Calculated properties

Electrons in the conduction band of CaPd(BO₃)₂ [R-3] was studied in HSE06 + SOC, where its highest power factor normalised by the relaxation time at room temperature equals 23 ×10¹⁰ W/(m K² s), its highest power factor normalised by the relaxation time at 600 K equals 30 ×10¹⁰ W/(m K² s) and its highest power factor normalised by the relaxation time at 900 K equals 29 ×10¹⁰ W/(m K² s).

Within r2SCAN + SOC, holes in IrAsP [P2₁/c] (remark: The undoped crystal's own electrons and holes change the coefficient by 10 μV/K or more up to 10¹⁸ per cm³ at 900 K, and the second set's often at heavier doping and lower temperature too. Those values hang on the gap, and on giving electrons and holes the same relaxation time. r2SCAN usually makes a gap too narrow. HSE06 gives these bands a gap of 1.30 eV) is found to have a highest power factor normalised by the relaxation time at room temperature of 15 ×10¹⁰ W/(m K² s), a highest power factor normalised by the relaxation time at 600 K of 44 ×10¹⁰ W/(m K² s) and a highest power factor normalised by the relaxation time at 900 K of 71 ×10¹⁰ W/(m K² s).

Within HSE06 + SOC, electrons in the conduction band of La₃Ta₂N₅Se₂ [I4/mmm] is found to have a maximum power factor divided by relaxation time at 900 K with a Seebeck coefficient magnitude of at least 100 μV/K of 12 ×10¹⁰ W/(m K² s).

Holes in half-Heusler YNiBi [F-43m] was studied in HSE06 + SOC, where its highest power factor normalised by the relaxation time at room temperature equals 4.6 ×10¹⁰ W/(m K² s), its highest power factor normalised by the relaxation time at 600 K equals 12 ×10¹⁰ W/(m K² s) and its highest power factor normalised by the relaxation time at 900 K equals 20 ×10¹⁰ W/(m K² s).

Electrons in Ba3GeO5 [P-43m] was studied in r2SCAN + SOC, where its highest power factor normalised by the relaxation time at room temperature equals 2.7 ×10¹⁰ W/(m K² s), its highest power factor normalised by the relaxation time at 600 K equals 7.4 ×10¹⁰ W/(m K² s) and its highest power factor normalised by the relaxation time at 900 K equals 13 ×10¹⁰ W/(m K² s).

Electrons in the conduction band of ZnInAlTeSe₃ [P1] was studied in r2SCAN + SOC, where its highest power factor normalised by the relaxation time at room temperature equals 4.0 ×10¹⁰ W/(m K² s), its highest power factor normalised by the relaxation time at 600 K equals 16 ×10¹⁰ W/(m K² s) and its highest power factor normalised by the relaxation time at 900 K equals 31 ×10¹⁰ W/(m K² s).

Within r2SCAN + SOC, electrons in the conduction band of BaZnSn [P6₃/mmc] (remark: The undoped crystal's own electrons and holes change the coefficient by 10 μV/K or more up to 10²¹ per cm³ at 300 K, up to 10²¹ at 600 K and up to 10²¹ at 900 K, and the second set's often at heavier doping and lower temperature too. Those values hang on the overlap, and on giving electrons and holes the same relaxation time. r2SCAN can close a real gap) is found to have a highest power factor normalised by the relaxation time at room temperature of 1.3 ×10¹⁰ W/(m K² s), a highest power factor normalised by the relaxation time at 600 K of 5.8 ×10¹⁰ W/(m K² s) and a highest power factor normalised by the relaxation time at 900 K of 11 ×10¹⁰ W/(m K² s).

Within r2SCAN + SOC, electrons in the conduction band of AgCu₂TaS₄ [P-42m] is found to have a maximum power factor divided by relaxation time at room temperature with a Seebeck coefficient magnitude of at least 100 μV/K of 12 ×10¹⁰ W/(m K² s).

Holes in Ge₄SeS₃ [P-1] was studied in r2SCAN + SOC (remark: The undoped crystal's own electrons and holes change the coefficient by 10 μV/K or more up to 10¹⁸ per cm³ at 900 K, and the second set's often at heavier doping and lower temperature too. Those values hang on the gap, and on giving electrons and holes the same relaxation time. r2SCAN usually makes a gap too narrow. HSE06 gives these bands a gap of 1.60 eV), where its highest power factor normalised by the relaxation time at room temperature equals 11 ×10¹⁰ W/(m K² s), its highest power factor normalised by the relaxation time at 600 K equals 30 ×10¹⁰ W/(m K² s) and its highest power factor normalised by the relaxation time at 900 K equals 47 ×10¹⁰ W/(m K² s).

Electrons in the conduction band of indium(III) selenide (In₂Se₃) [P-3m1] was studied in HSE06 + SOC, where its highest power factor normalised by the relaxation time at room temperature equals 7.2 ×10¹⁰ W/(m K² s), its highest power factor normalised by the relaxation time at 600 K equals 20 ×10¹⁰ W/(m K² s) and its highest power factor normalised by the relaxation time at 900 K equals 35 ×10¹⁰ W/(m K² s).

Within r2SCAN + SOC, electrons in the conduction band of MgZn₃W₄O₁₆ [P2] is found to have a highest power factor normalised by the relaxation time at room temperature of 5.8 ×10¹⁰ W/(m K² s), a highest power factor normalised by the relaxation time at 600 K of 14 ×10¹⁰ W/(m K² s) and a highest power factor normalised by the relaxation time at 900 K of 18 ×10¹⁰ W/(m K² s).

Holes in Zr₃Ni₄Ge₄ [Immm] was studied in r2SCAN + SOC (remark: The undoped crystal's own electrons and holes change the coefficient by 10 μV/K or more up to 10²⁰ per cm³ at 300 K, up to 10²¹ at 600 K and up to 10²¹ at 900 K, and the second set's often at heavier doping and lower temperature too. Those values hang on the overlap, and on giving electrons and holes the same relaxation time. HSE06 gives these bands no gap), where its highest power factor normalised by the relaxation time at room temperature equals 3.6 ×10¹⁰ W/(m K² s), its highest power factor normalised by the relaxation time at 600 K equals 5.5 ×10¹⁰ W/(m K² s) and its highest power factor normalised by the relaxation time at 900 K equals 3.4 ×10¹⁰ W/(m K² s).

Within r2SCAN + SOC, holes in CaYCuS3 [Cmcm] is found to have a highest power factor normalised by the relaxation time at room temperature of 10 ×10¹⁰ W/(m K² s), a highest power factor normalised by the relaxation time at 600 K of 26 ×10¹⁰ W/(m K² s) and a highest power factor normalised by the relaxation time at 900 K of 37 ×10¹⁰ W/(m K² s).

Within r2SCAN + SOC, electrons in the conduction band of MgZnO₂ [R-3m] is found to have a highest power factor normalised by the relaxation time at room temperature of 2.3 ×10¹⁰ W/(m K² s), a highest power factor normalised by the relaxation time at 600 K of 6.3 ×10¹⁰ W/(m K² s) and a highest power factor normalised by the relaxation time at 900 K of 11 ×10¹⁰ W/(m K² s).

Holes in CuInZrSe₂S [Cmcm] was studied in r2SCAN + SOC (remark: The undoped crystal's own electrons and holes change the coefficient by 10 μV/K or more up to 10¹⁸ per cm³ at 600 K and up to 10¹⁹ at 900 K, and the second set's often at heavier doping and lower temperature too. Those values hang on the gap, and on giving electrons and holes the same relaxation time. r2SCAN usually makes a gap too narrow. HSE06 gives these bands a gap of 0.79 eV), where its highest power factor normalised by the relaxation time at room temperature equals 5.6 ×10¹⁰ W/(m K² s), its highest power factor normalised by the relaxation time at 600 K equals 17 ×10¹⁰ W/(m K² s) and its highest power factor normalised by the relaxation time at 900 K equals 32 ×10¹⁰ W/(m K² s).

Within HSE06 + SOC, holes in cesium bismuthide (Cs₃Bi) [Fm-3m] is found to have a highest power factor normalised by the relaxation time at room temperature of 10 ×10¹⁰ W/(m K² s), a highest power factor normalised by the relaxation time at 600 K of 25 ×10¹⁰ W/(m K² s) and a highest power factor normalised by the relaxation time at 900 K of 32 ×10¹⁰ W/(m K² s).

Holes in BiTeS [C2/m] was studied in HSE06 + SOC, where its highest power factor normalised by the relaxation time at room temperature equals 2.2 ×10¹⁰ W/(m K² s), its highest power factor normalised by the relaxation time at 600 K equals 6.6 ×10¹⁰ W/(m K² s) and its highest power factor normalised by the relaxation time at 900 K equals 14 ×10¹⁰ W/(m K² s).

Within r2SCAN + SOC, electrons in CaO [Pm-3m] is found to have a highest power factor normalised by the relaxation time at room temperature of 9.2 ×10¹⁰ W/(m K² s), a highest power factor normalised by the relaxation time at 600 K of 27 ×10¹⁰ W/(m K² s) and a highest power factor normalised by the relaxation time at 900 K of 48 ×10¹⁰ W/(m K² s).

Within r2SCAN + SOC, holes in Ba₃MgPtO₆ [R-3c] (remark: The holes are so heavy that they may hop rather than move in bands, which the calculation assumes) is found to have a highest power factor normalised by the relaxation time at room temperature of 7.0 ×10¹⁰ W/(m K² s), a highest power factor normalised by the relaxation time at 600 K of 6.1 ×10¹⁰ W/(m K² s) and a highest power factor normalised by the relaxation time at 900 K of 5.5 ×10¹⁰ W/(m K² s).

Within HSE06 + SOC, electrons in the conduction band of Bi₁₀Mo₃O₂₄ [C2] is found to have a highest power factor normalised by the relaxation time at room temperature of 4.6 ×10¹⁰ W/(m K² s), a highest power factor normalised by the relaxation time at 600 K of 7.0 ×10¹⁰ W/(m K² s) and a highest power factor normalised by the relaxation time at 900 K of 7.6 ×10¹⁰ W/(m K² s).

Within HSE06 + SOC, electrons in Sr2ZnTe2F2 [P-4m2] is found to have a maximum power factor divided by relaxation time at room temperature with a Seebeck coefficient magnitude of at least 100 μV/K of 2.2 ×10¹⁰ W/(m K² s).

Electrons in the conduction band of C5A3 (pentacalcium trialuminate) was studied in HSE06 + SOC, where its highest power factor normalised by the relaxation time at room temperature equals 2.7 ×10¹⁰ W/(m K² s), its highest power factor normalised by the relaxation time at 600 K equals 7.6 ×10¹⁰ W/(m K² s) and its highest power factor normalised by the relaxation time at 900 K equals 14 ×10¹⁰ W/(m K² s).

Within r2SCAN + SOC, electrons in the conduction band of tin disulfide (SnS₂) [Fd-3m] is found to have a highest power factor normalised by the relaxation time at room temperature of 8.8 ×10¹⁰ W/(m K² s), a highest power factor normalised by the relaxation time at 600 K of 24 ×10¹⁰ W/(m K² s) and a highest power factor normalised by the relaxation time at 900 K of 41 ×10¹⁰ W/(m K² s).

Electrons in the conduction band of Hf₂SeS₃ [P-3m1] was studied in HSE06 + SOC, where its highest power factor normalised by the relaxation time at room temperature equals 15 ×10¹⁰ W/(m K² s), its highest power factor normalised by the relaxation time at 600 K equals 49 ×10¹⁰ W/(m K² s) and its highest power factor normalised by the relaxation time at 900 K equals 85 ×10¹⁰ W/(m K² s).

Within r2SCAN + SOC, holes in barium tantalum oxynitride (BaTaO₂N) [P4/mmm] (remark: The undoped crystal's own electrons and holes change the coefficient by 10 μV/K or more up to 10¹⁹ per cm³ at 900 K, and the second set's often at heavier doping and lower temperature too. Those values hang on the gap, and on giving electrons and holes the same relaxation time. r2SCAN usually makes a gap too narrow. HSE06 gives these bands a gap of 1.43 eV) is found to have a maximum power factor divided by relaxation time at room temperature with a Seebeck coefficient magnitude of at least 100 μV/K of 7.7 ×10¹⁰ W/(m K² s).

Holes in HfTi2Ni4As4 [Pm] was studied in HSE06 + SOC, where its highest power factor normalised by the relaxation time at room temperature equals 2.1 ×10¹⁰ W/(m K² s), its highest power factor normalised by the relaxation time at 600 K equals 4.1 ×10¹⁰ W/(m K² s) and its highest power factor normalised by the relaxation time at 900 K equals 3.7 ×10¹⁰ W/(m K² s).

Holes in SrLaI₄ [C2/c] was studied in r2SCAN + SOC (remark: The undoped crystal's own electrons and holes change the coefficient by 10 μV/K or more up to 10²⁰ per cm³ at 300 K, up to 10²⁰ at 600 K and up to 10²⁰ at 900 K, and the second set's often at heavier doping and lower temperature too. Those values hang on the overlap, and on giving electrons and holes the same relaxation time. r2SCAN can close a real gap), where its highest power factor normalised by the relaxation time at 600 K equals 2.7 ×10¹⁰ W/(m K² s) and its highest power factor normalised by the relaxation time at 900 K equals 1.7 ×10¹⁰ W/(m K² s).

Holes in Ag₂In₂Te₃S [C2] was studied in r2SCAN + SOC (remark: The undoped crystal's own electrons and holes change the coefficient by 10 μV/K or more up to 10¹⁸ per cm³ at 600 K and up to 10¹⁹ at 900 K, and the second set's often at heavier doping and lower temperature too. Those values, of which some even have their sign reversed, hang on the gap, and on giving electrons and holes the same relaxation time. r2SCAN usually makes a gap too narrow. HSE06 gives these bands a gap of 0.94 eV), where its maximum power factor divided by relaxation time at room temperature with a Seebeck coefficient magnitude of at least 100 μV/K equals 5.7 ×10¹⁰ W/(m K² s).

Holes in Mg2Al2Te2S3 [P-3m1] was studied in r2SCAN + SOC, where its highest power factor normalised by the relaxation time at room temperature equals 3.7 ×10¹⁰ W/(m K² s), its highest power factor normalised by the relaxation time at 600 K equals 8.7 ×10¹⁰ W/(m K² s) and its highest power factor normalised by the relaxation time at 900 K equals 13 ×10¹⁰ W/(m K² s).

Within r2SCAN + SOC, holes in strontium metavanadate (SrV₂O₆) [C222] (remark: The holes are so heavy that they may hop rather than move in bands, which the calculation assumes) is found to have a highest power factor normalised by the relaxation time at room temperature of 5.6 ×10¹⁰ W/(m K² s), a highest power factor normalised by the relaxation time at 600 K of 6.3 ×10¹⁰ W/(m K² s) and a highest power factor normalised by the relaxation time at 900 K of 6.0 ×10¹⁰ W/(m K² s).

Electrons in the conduction band of ErZnAsO [P4/nmm] was studied in r2SCAN + SOC, where its highest power factor normalised by the relaxation time at room temperature equals 18 ×10¹⁰ W/(m K² s), its highest power factor normalised by the relaxation time at 600 K equals 58 ×10¹⁰ W/(m K² s) and its highest power factor normalised by the relaxation time at 900 K equals 100 ×10¹⁰ W/(m K² s).

Holes in alpha-gallium phosphate was studied in r2SCAN + SOC (remark: The holes are so heavy that they may hop rather than move in bands, which the calculation assumes), where its highest power factor normalised by the relaxation time at room temperature equals 11 ×10¹⁰ W/(m K² s), its highest power factor normalised by the relaxation time at 600 K equals 10 ×10¹⁰ W/(m K² s) and its highest power factor normalised by the relaxation time at 900 K equals 9.5 ×10¹⁰ W/(m K² s).